Calculated properties

compound; symmetry; functional; result
ordered CsNaSe0.5Te0.5; P4mm, no. 99; DFT-PBEsol; cell volume V (6 atoms) 215.4 Å³
cubic perovskite PbSnO3; Pm-3m, no. 221; PBEsol+U+SOC; unit cell volume (5 atoms) 67.38 Å³
W4CoNiB4; Pmmm; DFT-r2SCAN; "cell volume V 102.0 Å³; number of atoms in the cell 10"
Au2CoSn; F-43m; rev-vdW-DF2; "cell volume V 272.4 Å³; number of formula units Z 4"